compound & symmetry & theory & result \\
\hline
orthorhombic Au2 Be1 S4 Si1 & I222, no. 23 & DFT-r2SCAN & volume of the conventional unit cell (16 atoms) 334.2 Å³ \\
hexagonal Pb3 Sc5 & P6$_3$/mcm, no. 193 & DFT-r2SCAN & volume of the conventional unit cell (Z = 2) 388.0 Å³ \\
monoclinic ordered Cs$_{0.2}$K$_{0.4}$Rb$_{0.4}$F & C2/m, no. 12 & DFT-PBEsol & volume of the conventional unit cell 431.2 Å³; number of atoms in the cell 20 \\
orthorhombic Al1 Mg4 & Immm, no. 71 & EAM (force field) & volume of the conventional unit cell 215.3 Å³; number of atoms in the cell 10 \\
hexagonal Bi1 Gd3 In3 Ir2 & P$\bar{6}$, no. 174 & DFT-r2SCAN & volume of the conventional unit cell 211.9 Å³; number of formula units Z 1; volume per atom 23.54 Å³ \\
monoclinic C1 N2 O1 Ru4 & P2/m, no. 10 & DFT-r2SCAN & volume of the conventional unit cell 80.91 Å³; number of formula units Z 1 \\
half-Heusler HfIrSb & F-43m & DFT-r2SCAN & volume of the conventional unit cell 249.2 Å³; number of formula units Z 4; volume per atom 20.77 Å³ \\
orthorhombic Au1 Cu2 Ni6 Sn3 & Immm, no. 71 & MACE-MPA-0 (machine-learned potential) & volume of the conventional unit cell (24 atoms) 332.4 Å³ \\